When Sr5Ge2N6 in C2/c is calculated with r2SCAN shifted to the HSE06 gap, the static index of refraction (electronic only) is 2.24, the ε_∞ is 5.00, the 589 nm refractive index is 2.35, the Δn (long-wavelength limit) is 0.036, the birefringence (λ = 589 nm) is 0.052 and the lowest photon energy with direct absorption coefficient α_dir ≥ 1 μm⁻¹ is 2.94 eV.
When ordered Rb1.5Li0.5PuO3 in C2/m is calculated with r2SCAN shifted to the HSE06 gap, the static index of refraction (electronic only) is 1.92, the ε_∞ is 3.69, the 589 nm refractive index is 2.00, the Δn (long-wavelength limit) is 0.184, the birefringence (λ = 589 nm) is 0.259 and the Abbe value is 12.
We ran r2SCAN shifted to the HSE06 gap + spin-orbit coupling on CdI2-type magnesium diiodide and found that its static index of refraction (electronic only) is 2.07, its ε_∞ is 4.27, its 589 nm refractive index is 2.14, its Δn (long-wavelength limit) is 0.037, its birefringence (λ = 589 nm) is 0.043 and its Abbe value is 22.
When CuNa2RbO2 in I4mm is calculated with r2SCAN shifted to the HSE06 gap, the static index of refraction (electronic only) is 1.76, the ε_∞ is 3.09, the 589 nm refractive index is 1.81, the Δn (long-wavelength limit) is 0.040, the birefringence (λ = 589 nm) is 0.042 and the Abbe value is 22.
We ran r2SCAN shifted to the HSE06 gap on Na3Mg2NpO6 in C2/m and found that its static index of refraction (electronic only) is 1.79, its ε_∞ is 3.21, its 589 nm refractive index is 1.82, its Δn (long-wavelength limit) is 0.072, its birefringence (λ = 589 nm) is 0.079 and its Abbe value is 38.
We ran r2SCAN+U shifted to the HSE06 gap on Nb3W(PO4)6 in R3 and found that its static index of refraction (electronic only) is 2.05, its ε_∞ is 4.19, its 589 nm refractive index is 1.87, its Δn (long-wavelength limit) is 0.011, its birefringence (λ = 589 nm) is 0.029 and its lowest photon energy with direct absorption coefficient α_dir ≥ 1 μm⁻¹ is 0.80 eV.
When Sr4O3F2 in C2/m is calculated with r2SCAN shifted to the HSE06 gap, the static index of refraction (electronic only) is 1.66, the ε_∞ is 2.76, the 589 nm refractive index is 1.69, the Δn (long-wavelength limit) is 0.012, the birefringence (λ = 589 nm) is 0.011 and the Abbe value is 40.
We ran r2SCAN+rVV10 shifted to the HSE06 gap on C14H13N3O3 in Cc and found that its static index of refraction (electronic only) is 1.92, its ε_∞ is 3.68, its 589 nm refractive index is 2.11, its Δn (long-wavelength limit) is 0.590, its birefringence (λ = 589 nm) is 0.874 and its lowest photon energy with direct absorption coefficient α_dir ≥ 1 μm⁻¹ is 2.67 eV.
We ran r2SCAN+rVV10 shifted to the HSE06 gap on Pu3ScRb4S8 in R-3m and found that its static index of refraction (electronic only) is 2.25, its ε_∞ is 5.04, its 589 nm refractive index is 2.58, its Δn (long-wavelength limit) is 0.246, its birefringence (λ = 589 nm) is 0.554 and its lowest photon energy with direct absorption coefficient α_dir ≥ 1 μm⁻¹ is 2.15 eV.
When Sr2Bi4Ti5O18 in P1 is calculated with r2SCAN shifted to the HSE06 gap, the static index of refraction (electronic only) is 2.28, the ε_∞ is 5.21, the 589 nm refractive index is 2.36, the Δn (long-wavelength limit) is 0.043, the birefringence (λ = 589 nm) is 0.050 and the Abbe value is 24.
We ran r2SCAN shifted to the HSE06 gap on SnHfCaSrO6 in F-43m and found that its static index of refraction (electronic only) is 1.92, its ε_∞ is 3.68, its 589 nm refractive index is 1.95, its Abbe value is 42, its lowest photon energy with direct absorption coefficient α_dir ≥ 1 μm⁻¹ is 6.22 eV and its calculated offset of the absorption onset above the band gap is 0.71 eV.
When Bi3Ag25O18 in P-3 is calculated with r2SCAN shifted to the HSE06 gap, the static index of refraction (electronic only) is 2.74, the ε_∞ is 7.50, the 589 nm refractive index is 2.68, the Δn (long-wavelength limit) is 0.141, the birefringence (λ = 589 nm) is 0.236 and the lowest photon energy with direct absorption coefficient α_dir ≥ 1 μm⁻¹ is 1.22 eV.
When Ba2CrCl6 in P21/c is calculated with r2SCAN+U+rVV10 shifted to the HSE06 gap, the static index of refraction (electronic only) is 1.74, the ε_∞ is 3.03, the 589 nm refractive index is 1.76, the Δn (long-wavelength limit) is 0.029, the birefringence (λ = 589 nm) is 0.030 and the Abbe value is 46.
We ran r2SCAN shifted to the HSE06 gap on calcium zinc oxysulfide (CaZnOS) in Pca21 and found that its static index of refraction (electronic only) is 2.03, its ε_∞ is 4.14, its 589 nm refractive index is 2.10, its Δn (long-wavelength limit) is 0.054, its birefringence (λ = 589 nm) is 0.058 and its Abbe value is 23.
When BiAgCsBr6 in C2 is calculated with r2SCAN+rVV10 shifted to the HSE06 gap, the static index of refraction (electronic only) is 2.06, the ε_∞ is 4.26, the 589 nm refractive index is 2.49, the Δn (long-wavelength limit) is 0.231, the birefringence (λ = 589 nm) is 1.053 and the lowest photon energy with direct absorption coefficient α_dir ≥ 1 μm⁻¹ is 1.32 eV.
When C8H7BaNO5 in P-1 is calculated with r2SCAN+rVV10 shifted to the HSE06 gap, the static index of refraction (electronic only) is 1.80, the ε_∞ is 3.22, the 589 nm refractive index is 1.85, the Δn (long-wavelength limit) is 0.374, the birefringence (λ = 589 nm) is 0.424 and the Abbe value is 20.